Calculated properties

[PET-OMat-S (machine-learned potential)] Mn3Co4Sn (I4/mmm): volume of the unit cell = 198.1 Å³, number of atoms in the cell = 16
[SevenNet-l3i5 (machine-learned potential)] Al2BNP2 (Cm): unit cell volume = 163.8 Å³, number of formula units Z = 2
[LDA] NbSiSb (P4/nmm): unit cell volume = 106.8 Å³, number of atoms in the cell = 6
[GGA-PBEsol] Na5CuO2Te (P4/mmm): unit cell volume = 184.1 Å³, number of formula units Z = 1
[r2SCAN+rVV10] AlB2As3 (P3m1): conventional cell volume = 206.3 Å³, number of formula units Z = 2
[GGA-PBEsol] Ta6SnSb (Pm-3): unit cell volume = 144.9 Å³, number of formula units Z = 1, volume per atom = 18.12 Å³
[GGA-PBEsol] Sc6RhAs2 (P-62m): unit cell volume (9 atoms) = 175.4 Å³
[r²SCAN] ordered Mg0.5Hg0.5Se (I-42d): cell volume V = 445.1 Å³, number of atoms in the cell = 16
[r²SCAN] Mn2VF6 (P4_2/mnm): unit cell volume = 231.5 Å³, number of formula units Z = 2, volume per atom = 12.86 Å³
[PET-OMAD-S (machine-learned potential)] BaCuAl6 (P4/mmm): unit cell volume = 160.2 Å³, number of formula units Z = 1
[GGA-PBE] SnSiO4 (C2): cell volume V = 444.3 Å³, number of formula units Z = 4, volume per atom = 18.51 Å³
[LDA] Ta2Se5 (Pbam): unit cell volume = 376.2 Å³, number of formula units Z = 2, volume per atom = 26.87 Å³
[PBE+D3] δ-aluminium oxide hydroxide (Pmn2_1): cell volume V (Z = 2) = 56.88 Å³, volume per atom = 7.110 Å³
[r²SCAN] MnHg3Se4 (P-42m): unit-cell volume (Z = 1) = 226.7 Å³
[r²SCAN] Na2CdCl4 (C2/m): unit cell volume (14 atoms) = 330.0 Å³, volume per atom = 23.57 Å³
[GGA-PBEsol] TiMnCoGe (F-43m): volume of the conventional unit cell (Z = 4) = 190.6 Å³
[r²SCAN] mercury(II) sulfide (P4_2/mnm): conventional cell volume = 218.7 Å³, number of atoms in the cell = 8, volume per atom = 27.34 Å³
[GGA-PBEsol] MgZn3Se4 (P3m1): unit cell volume = 186.4 Å³, number of formula units Z = 1
[HSE06] Y3Zn2In (P4/mmm): volume of the conventional unit cell = 145.5 Å³, number of atoms in the cell = 6, volume per atom = 24.25 Å³
[r²SCAN] Sn(SO3)(SO4) (P3): cell volume = 142.7 Å³, number of formula units Z = 1
[TM] Zr6IrSb2 (P-62m): unit-cell volume (Z = 1) = 192.8 Å³
[GGA-PBEsol] Ta2PdRu5Si4 (I4/mmm): unit cell volume (Z = 2) = 325.3 Å³, volume per atom = 13.56 Å³
[GGA-PBEsol] G-phase MnAl12: cell volume = 408.2 Å³, number of atoms in the cell = 26
[r²SCAN] RbY(TeO3)2 (Pnma): unit cell volume = 727.2 Å³, number of formula units Z = 4